According to HSE06, Ba2InSe4 (P-1) has a calculated electronic band gap of 1.99 eV.
At the r²SCAN+rVV10 level, Sb3Te4 (R-3m) (at 4.5 GPa) shows a calculated electronic band gap of 0.00 eV.
According to r²SCAN, AuCoCu2GeRe (Pmma) has a calculated electronic band gap of 0.00 eV.
According to RS-DDH, H6LiNa2Rh (P-3m1) (+1.6% (0001) biaxial strain) has a calculated electronic band gap of 5.51 eV.
According to optB88-vdW, Au2PdSn4 (R-3m) has a calculated electronic band gap of 0.00 eV.
At the r²SCAN+rVV10 level, C5H5O2N3 (P21/m) shows a calculated electronic band gap of 4.20 eV.
According to HSE06, KPSn (P63mc) has a calculated electronic band gap of 1.46 eV.
According to r²SCAN+D4, C8H10BN (P21) has a calculated electronic band gap of 1.50 eV.
According to BEEF-vdW, Ba2CaZn (Cmm2) has a calculated electronic band gap of 0.00 eV.
At the r²SCAN level, La2ScInN4 (P4/mmm) (on the lattice of Y2ScInN4) shows a calculated electronic band gap of 0.00 eV.
According to r²SCAN+U, LiFeV(PO4)2F2 (P1) has a calculated electronic band gap of 1.54 eV.
According to HSE06, Cr4Se8Sn (F-43m) has a calculated electronic band gap of 0.00 eV.